DFT results

Formula	Symmetry	Method	Bulk modulus [GPa]
BaRhAsO₆	#149	r2SCAN meta-GGA	107
Tb₂MgGe₂	#127	r2SCAN meta-GGA	79
PbPtSe₃	#62	r2SCAN+rVV10	44
Ag8Al	I4/mmm	DFT (PBEsol)	120
Sr2MnMoO6	P21/c	r2SCAN+U	136
NpFe₂Si₂	#139	r2SCAN meta-GGA	107
Nb₂CuSi₂	#127	r2SCAN+rVV10	188
tetragonal copper manganese arsenide	-	r2SCAN+rVV10	90
MoPt₄	#87	r2SCAN meta-GGA	286
Pd₂AuCuSn₄	#164	HSE06 hybrid DFT	99
Rh₃Cu	#139	r2SCAN meta-GGA	249
double perovskite strontium aluminum tantalate	-	r2SCAN meta-GGA	188